First-principles data

Calculations on C14H6N4O7 (space group P2_1) with r²SCAN+rVV10 yield an electrons per atom (filled shells, C 2p) of 2.6, a band centre from the valence band top (filled shells, C 2p) of -4.93 eV, an electrons per atom (filled shells, H 1s) of 0.7, a band centre from the valence band top (filled shells, H 1s) of -5.20 eV, an electrons per atom (filled shells, O 2p) of 4.3 and a band centre from the valence band top (filled shells, O 2p) of -3.90 eV. Calculations on MoRh6Ga (space group P4/mmm) with DFT-r2SCAN yield an electrons per atom (filled shells, Mo 4d) of 5.0, a band centre from the Fermi level (filled shells, Mo 4d) of -3.40 eV, an electrons per atom (filled shells, Rh 4d) of 8.2, a band centre from the Fermi level (filled shells, Rh 4d) of -2.93 eV, an electrons per atom (filled shells, Ga 4s) of 1.2 and a band centre from the Fermi level (filled shells, Ga 4s) of -6.94 eV. Calculations on LaCoN3 (space group P-1) with DFT-r2SCAN yield an electrons per atom (filled shells, La 5d) of 1.5, a band centre from the valence band top (filled shells, La 5d) of -3.38 eV, an electrons per atom (filled shells, La 4f) of 0.2, a band centre from the valence band top (filled shells, La 4f) of -2.27 eV, an electrons per atom (filled shells, Co 3d) of 7.5 and a band centre from the valence band top (filled shells, Co 3d) of -2.02 eV. Calculations on C6H21BN3P (space group Cc) with r²SCAN+rVV10 yield an electrons per atom (filled shells, P 3p) of 2.0, a band centre from the valence band top (filled shells, P 3p) of -5.70 eV, an electrons per atom (filled shells, N 2p) of 3.5 and a band centre from the valence band top (filled shells, N 2p) of -4.00 eV. With r²SCAN+U, we obtain for K2Fe(TeO4)2·2H2O (space group P-1) an electrons per atom (filled shells, Te 5s) of 0.7, a band centre from the valence band top (filled shells, Te 5s) of -10.19 eV, an electrons per atom (filled shells, Te 5p) of 1.4, a band centre from the valence band top (filled shells, Te 5p) of -5.98 eV, an electrons per atom (filled shells, O 2p) of 5.0 and a band centre from the valence band top (filled shells, O 2p) of -4.00 eV. Calculations on Hf3Co2Ir (space group P4/mmm) with DFT-r2SCAN yield an electrons per atom (filled shells, Hf 5d) of 3.1, a band centre from the Fermi level (filled shells, Hf 5d) of -2.95 eV, an electrons per atom (filled shells, Co 3d) of 7.7, a band centre from the Fermi level (filled shells, Co 3d) of -2.63 eV, an electrons per atom (filled shells, Ir 5d) of 7.9 and a band centre from the Fermi level (filled shells, Ir 5d) of -3.80 eV. Calculations on ScHf4Ru5 (space group P4/mmm) with DFT-r2SCAN yield an electrons per atom (filled shells, Sc 3d) of 1.8, a band centre from the Fermi level (filled shells, Sc 3d) of -1.97 eV, an electrons per atom (filled shells, Hf 5d) of 2.8, a band centre from the Fermi level (filled shells, Hf 5d) of -2.78 eV, an electrons per atom (filled shells, Ru 4d) of 7.4 and a band centre from the Fermi level (filled shells, Ru 4d) of -2.44 eV. With DFT-r2SCAN, we obtain for MgPd6In (space group I4mm) an electrons per atom (filled shells, Pd 4d) of 9.4, a band centre from the Fermi level (filled shells, Pd 4d) of -2.47 eV, an electrons per atom (filled shells, In 5s) of 1.1, a band centre from the Fermi level (filled shells, In 5s) of -6.07 eV, an electrons per atom (filled shells, In 5p) of 1.9 and a band centre from the Fermi level (filled shells, In 5p) of -3.62 eV. Calculations on NiAuSn4 (space group P21/c) with DFT-r2SCAN yield an electrons per atom (filled shells, Ni 3d) of 8.9, a band centre from the Fermi level (filled shells, Ni 3d) of -2.23 eV, an electrons per atom (filled shells, Au 5d) of 9.6, a band centre from the Fermi level (filled shells, Au 5d) of -4.71 eV, an electrons per atom (filled shells, Sn 5s) of 1.6 and a band centre from the Fermi level (filled shells, Sn 5s) of -6.96 eV. With r²SCAN+U, we obtain for NiThF6 (space group Fm-3m) an electrons per atom (filled shells, F 2p) of 5.5 and a band centre from the valence band top (filled shells, F 2p) of -2.65 eV. Calculations on Fr2TiS3 (space group Cmcm) with r²SCAN+rVV10 yield an electrons per atom (filled shells, Ti 3d) of 2.6, an electrons per atom (filled shells, S 3p) of 4.9 and a band centre from the valence band top (filled shells, S 3p) of -1.74 eV. Calculations on Ba6Au5As (space group Immm) with DFT-r2SCAN yield an electrons per atom (filled shells, As 4p) of 4.9 and a band centre from the Fermi level (filled shells, As 4p) of -1.79 eV. Calculations on Y2AuGa (space group P2_1/m) with DFT-r2SCAN yield an electrons per atom (filled shells, Y 4d) of 1.9, a band centre from the Fermi level (filled shells, Y 4d) of -2.18 eV, an electrons per atom (filled shells, Au 5d) of 9.5, a band centre from the Fermi level (filled shells, Au 5d) of -5.21 eV, an electrons per atom (filled shells, Ga 4s) of 1.3 and a band centre from the Fermi level (filled shells, Ga 4s) of -6.20 eV. With DFT-r2SCAN, we obtain for Ni2Pd4Pt3 (space group C2/m) an electrons per atom (filled shells, Ni 3d) of 8.6, a band centre from the Fermi level (filled shells, Ni 3d) of -2.34 eV, an electrons per atom (filled shells, Pd 4d) of 9.3, a band centre from the Fermi level (filled shells, Pd 4d) of -2.88 eV, an electrons per atom (filled shells, Pt 5d) of 9.0 and a band centre from the Fermi level (filled shells, Pt 5d) of -3.22 eV. With DFT-r2SCAN, we obtain for Dy11In6Si4 (space group I4/mmm) an electrons per atom (filled shells, Dy 5d) of 2.0, a band centre from the Fermi level (filled shells, Dy 5d) of -1.82 eV, an electrons per atom (filled shells, In 5s) of 1.1, a band centre from the Fermi level (filled shells, In 5s) of -5.54 eV, an electrons per atom (filled shells, In 5p) of 2.3 and a band centre from the Fermi level (filled shells, In 5p) of -1.95 eV. Calculations on Rb3GePSe7 (space group P-1) with r²SCAN+rVV10 yield an electrons per atom (filled shells, Se 4p) of 4.6 and a band centre from the valence band top (filled shells, Se 4p) of -1.96 eV.